Computed values

BiMgO3 (Pnma) | DFT (r2SCAN) | V$_{zz}$ at the Bi nucleus -23.8 ×10²¹ V/m² | asymmetry parameter η of the Bi EFG tensor 0.34 | Bi quadrupolar coupling magnitude 243 MHz | highest NQR transition frequency for Bi 40.1 MHz | V$_{zz}$ at the Mg nucleus 0.92 ×10²¹ V/m² | asymmetry parameter η of the Mg EFG tensor 0.78
Bi$_2$AuPdBa (P2$_1$/m) | r²SCAN+rVV10 | V$_{zz}$ at the Ba nucleus 2.13 ×10²¹ V/m² | asymmetry parameter η of the Ba EFG tensor 0.41 | Ba quadrupolar coupling magnitude 12.2 MHz | highest NQR transition frequency for Ba 6.26 MHz | V$_{zz}$ at the Pd nucleus -3.32 ×10²¹ V/m² | asymmetry parameter η of the Pd EFG tensor 0.72
Bi25VO40 (C2) | DFT (r2SCAN) | V$_{zz}$ at the V nucleus 0.153 ×10²¹ V/m² | asymmetry parameter η of the V EFG tensor 0.86 | V quadrupolar coupling magnitude 0.192 MHz | highest NQR transition frequency for V 0.038 MHz
C$_{30}$H$_{44}$N$_2$O$_4$ (P$\bar{1}$) | r²SCAN+rVV10 | V$_{zz}$ at the N nucleus -8.01 ×10²¹ V/m² | asymmetry parameter η of the N EFG tensor 0.57 | N quadrupolar coupling magnitude 3.96 MHz | highest NQR transition frequency for N 3.53 MHz
ZnRu$_3$Zr$_4$ (Pmmm) | DFT (r2SCAN) | V$_{zz}$ at the Zn nucleus -1.99 ×10²¹ V/m² | asymmetry parameter η of the Zn EFG tensor 0.15 | Zn quadrupolar coupling magnitude 5.87 MHz | highest NQR transition frequency for Zn 1.75 MHz
ZrPdGa2 (Cmcm) | DFT (r2SCAN) | V$_{zz}$ at the Zr nucleus -0.85 ×10²¹ V/m² | asymmetry parameter η of the Zr EFG tensor 0.57 | Zr quadrupolar coupling magnitude 3.64 MHz | highest NQR transition frequency for Zr 1.03 MHz | V$_{zz}$ at the Pd nucleus 4.83 ×10²¹ V/m² | asymmetry parameter η of the Pd EFG tensor 0.23
LiTi$_3$NbP$_6$O$_{24}$ (R3) | DFT (r2SCAN) | V$_{zz}$ at the Li nucleus 0.043 ×10²¹ V/m² | asymmetry parameter η of the Li EFG tensor 0.00 | Li quadrupolar coupling magnitude 0.042 MHz | highest NQR transition frequency for Li 0.021 MHz | V$_{zz}$ at the Nb nucleus -0.57 ×10²¹ V/m² | asymmetry parameter η of the Nb EFG tensor 0.00
YMgZr2 (P4mm) | DFT (r2SCAN) | V$_{zz}$ at the Y nucleus -5.52 ×10²¹ V/m² | asymmetry parameter η of the Y EFG tensor 0.00 | V$_{zz}$ at the Mg nucleus -0.83 ×10²¹ V/m² | asymmetry parameter η of the Mg EFG tensor 0.00 | Mg quadrupolar coupling magnitude 3.97 MHz | highest NQR transition frequency for Mg 1.19 MHz